Calculated properties

KBePO4 (P63) | PBE | density 2.66 g/cm³ | energy above competing phases 13 meV/atom | cohesive energy 5.40 eV/atom
CaIr3Ga2 (P6/mmm) | r2SCAN | density 12.16 g/cm³ | cohesive energy 5.41 eV/atom | states at Fermi level 0.60 per eV per atom
MgNNa (P4/nmm) | rev-vdW-DF2 | density 2.46 g/cm³ | energy above competing phases 105 meV/atom
B₂MoO₈Ti (Pmma), spin-paired calculation | r2SCAN | density 4.81 g/cm³ | cohesive energy 6.29 eV/atom
Co₄NaS₅ (P-6m2) | r2SCAN | density 4.34 g/cm³ | cohesive energy 4.05 eV/atom | states at Fermi level 0.194 per eV per atom
BBrN₂Sr₂ (R-3m) | r2SCAN+rVV10 | density 3.80 g/cm³ | energy above competing phases -33 meV/atom | cohesive energy 5.18 eV/atom [lab value: BBrN2Sr2 (trigonal): density 3.77 g/cm³ (X-ray density)]
CoPZr₄ (I422) | r2SCAN | density 6.80 g/cm³ | cohesive energy 5.83 eV/atom | states at Fermi level 1.041 per eV per atom
Sr3TeO6 (R-3) | PBE | density 5.22 g/cm³ | energy above competing phases 13 meV/atom | cohesive energy 4.89 eV/atom